La3Ga3Al2SnO14 (space group P321)
functional: r2SCAN meta-GGA
field gradient Vzz (La): -7.04 ×10²¹ V/m²
field gradient's asymmetry (La): 0.62
quadrupole coupling size (La): 35.1 MHz
highest NQR line (La): 7.22 MHz
field gradient Vzz (Ga): -6.24 ×10²¹ V/m²
field gradient's asymmetry (Ga): 0.06

Sc4SbTe4 (space group C2/m)
functional: r2SCAN+rVV10
field gradient Vzz (Sb): 0.11 ×10²¹ V/m²
field gradient's asymmetry (Sb): 0.22
quadrupole coupling size (Sb): 1.49 MHz
highest NQR line (Sb): 0.441 MHz

Na2YAcSe4 (space group P2/m)
functional: r2SCAN+rVV10
field gradient Vzz (Y): 1.70 ×10²¹ V/m²
field gradient's asymmetry (Y): 0.50
field gradient Vzz (Ac): 9.75 ×10²¹ V/m²
field gradient's asymmetry (Ac): 0.90

HfTiS6 (space group Pm)
functional: r2SCAN+rVV10
field gradient Vzz (Hf): 3.75 ×10²¹ V/m²
field gradient's asymmetry (Hf): 0.05
quadrupole coupling size (Hf): 306 MHz
highest NQR line (Hf): 65.5 MHz
field gradient Vzz (Ti): 0.71 ×10²¹ V/m²
field gradient's asymmetry (Ti): 0.86

CaAgAu2Ga (space group I-4m2)
functional: r2SCAN meta-GGA
field gradient Vzz (Ca): 2.66 ×10²¹ V/m²
field gradient's asymmetry (Ca): 0.00
quadrupole coupling size (Ca): 2.62 MHz
highest NQR line (Ca): 0.562 MHz
field gradient Vzz (Ag): -0.45 ×10²¹ V/m²
field gradient's asymmetry (Ag): 0.00

fransoletite (Ca3Be2(HPO4)2(PO4)2·4H2O)
functional: r2SCAN meta-GGA
field gradient Vzz (Be): 0.121 ×10²¹ V/m²
field gradient's asymmetry (Be): 0.98
quadrupole coupling size (Be): 0.155 MHz
highest NQR line (Be): 0.089 MHz

C18H16N2O (space group P-1)
functional: r2SCAN+rVV10
field gradient Vzz (O): -16.8 ×10²¹ V/m²
field gradient's asymmetry (O): 0.11
quadrupole coupling size (O): 10.4 MHz
highest NQR line (O): 3.11 MHz

BaSr2MoN4 (space group Pmn21)
functional: r2SCAN meta-GGA
field gradient Vzz (Ba): -5.76 ×10²¹ V/m²
field gradient's asymmetry (Ba): 0.86
quadrupole coupling size (Ba): 32.9 MHz
highest NQR line (Ba): 18.3 MHz
field gradient Vzz (Sr): 4.05 ×10²¹ V/m²
field gradient's asymmetry (Sr): 0.25

Li2UF6 (space group P-31m)
functional: r2SCAN+U
field gradient Vzz (Li): -0.02 ×10²¹ V/m²
field gradient's asymmetry (Li): 0.00
quadrupole coupling size (Li): 0.019 MHz
highest NQR line (Li): 0.009 MHz
field gradient Vzz (F): 3.18 ×10²¹ V/m²
field gradient's asymmetry (F): 0.20

Sc6AsSe5 (space group C2/m)
functional: r2SCAN meta-GGA
field gradient Vzz (As): -0.25 ×10²¹ V/m²
field gradient's asymmetry (As): 0.55
quadrupole coupling size (As): 1.87 MHz
highest NQR line (As): 0.982 MHz

CsNa2Cu3P2 (space group R-3m)
functional: r2SCAN meta-GGA
field gradient Vzz (Cs): -5.30 ×10²¹ V/m²
field gradient's asymmetry (Cs): 0.00
quadrupole coupling size (Cs): 0.439 MHz
highest NQR line (Cs): 0.094 MHz
field gradient Vzz (Na): 1.64 ×10²¹ V/m²
field gradient's asymmetry (Na): 0.00

Ba2Bi2CuMgF14 (space group C2/c)
functional: r2SCAN+U
field gradient Vzz (Ba): 7.31 ×10²¹ V/m²
field gradient's asymmetry (Ba): 0.39
quadrupole coupling size (Ba): 41.7 MHz
highest NQR line (Ba): 21.4 MHz
field gradient Vzz (Bi): -16.1 ×10²¹ V/m²
field gradient's asymmetry (Bi): 0.72

La2NiAg2 (space group C2/m)
functional: r2SCAN meta-GGA
field gradient Vzz (Ni): -7.52 ×10²¹ V/m²
field gradient's asymmetry (Ni): 0.47
quadrupole coupling size (Ni): 29.4 MHz
highest NQR line (Ni): 15.3 MHz

PdCu5Ge2 (space group Pbam)
functional: r2SCAN meta-GGA
field gradient Vzz (Pd): -6.44 ×10²¹ V/m²
field gradient's asymmetry (Pd): 0.25
quadrupole coupling size (Pd): 103 MHz
highest NQR line (Pd): 30.4 MHz
field gradient Vzz (Ge): 2.32 ×10²¹ V/m²
field gradient's asymmetry (Ge): 0.84

FePSe (space group P21/c)
functional: r2SCAN meta-GGA
field gradient Vzz (Fe): -6.01 ×10²¹ V/m²
field gradient's asymmetry (Fe): 0.32
field gradient Vzz (P): 10.2 ×10²¹ V/m²
field gradient's asymmetry (P): 0.26
field gradient Vzz (Se): -13.1 ×10²¹ V/m²
field gradient's asymmetry (Se): 0.33

Ti3Rh2Pt (space group P4/mmm)
functional: r2SCAN meta-GGA
field gradient Vzz (Rh): 4.48 ×10²¹ V/m²
field gradient's asymmetry (Rh): 0.00